Calculated properties

Compound	Space group	Method	n-type DOS effective mass [m0]	Conduction-band effective DOS at 300 K [cm^-3]	gap to the next-higher conduction band in the same spin channel [eV]	Effective mass of holes [m0]	Effective hole mass for density of states calculations [m0]	Hole effective density of states (Nv) at 300 K [cm^-3]
Na2Rh2US6	C2/m, no. 12	DFT-r2SCAN	2.2	8.2e+19	0.31	17	14	1.3e+21